According to r²SCAN, BaCdSbH (P3m1) has a magnetic moment of 0.00 μB/formula unit.

At the r²SCAN level, LiBa3CeMgCd4As7 (R3m) shows a magnetic moment of 0.00 μB/formula unit.